crystal, space group, functional, maximum spin moment within an atomic sphere [μ_B], energy of the lowest competing magnetic order relative to the lowest altermagnetic order [meV per magnetic atom]
Cs₂Co₃S₄, Ibam, r2SCAN, 2.26, -70